optB86b-vdW gives rhombohedral titanous fluoride a unit cell volume (hexagonal axes) of 348.7 Å³ and a number of formula units Z of 6.

SevenNet-0 (machine-learned potential) gives Mg4Na3RbF12 (Im-3m) a unit cell volume (40 atoms) of 512.0 Å³ and a volume per atom of 12.80 Å³.

PET-OMAD-S+D3(BJ) (machine-learned potential) gives BiSbSe3 (R3m) a volume of the unit cell (hexagonal axes, Z = 3) of 385.2 Å³ and a volume per atom of 25.68 Å³.

AFQMC gives zinc-blende beryllium monoxide a conventional cell volume (8 atoms) of 55.53 Å³.

rVV10 gives PbIn2Br6 (R3) a cell volume (hexagonal axes, 27 atoms) of 959.8 Å³.

PET-MAD-S 1.6+D3(BJ) (machine-learned potential) gives potassium trifluorostannate(II) (KSnF3) (P21/m) a unit cell volume (10 atoms) of 189.5 Å³.

PBE predicts that AlTa (R-3m) has a conventional cell volume (hexagonal axes, Z = 3) of 104.0 Å³.

HSE06+D3 predicts that AlBiTe (R-3m) has a conventional cell volume (hexagonal axes) of 567.7 Å³, a number of formula units Z of 6 and a volume per atom of 31.54 Å³.

r2SCAN gives Mn4CsAsSe3 (Amm2) a volume of the conventional unit cell (18 atoms) of 546.1 Å³ and a volume per atom of 30.34 Å³.

PBEsol predicts that Cu2ZnSnS4 (I-42m) has a cell volume (16 atoms) of 310.5 Å³.

r2SCAN gives LaAcBeS4 (Imma) a conventional cell volume of 730.5 Å³, a number of formula units Z of 4 and a volume per atom of 26.09 Å³.

r²SCAN-L predicts that AgCNS (Cm) has a volume of the unit cell of 183.7 Å³ and a number of formula units Z of 2.

PBEsol gives BiTiSr2O6 (Fm-3m) a unit cell volume (Z = 4) of 553.8 Å³.

PET-MAD-S 1.6+D3(BJ) (machine-learned potential) predicts that wurtzite aluminium antimonide has a volume of the conventional unit cell (4 atoms) of 116.4 Å³.

r2SCAN gives RbP2N3F2 (P31m) a volume of the conventional unit cell of 114.9 Å³ and a number of atoms in the cell of 8.

r2SCAN gives Cd2MgZn3Te6 (P1) a volume of the unit cell of 378.3 Å³ and a number of atoms in the cell of 12.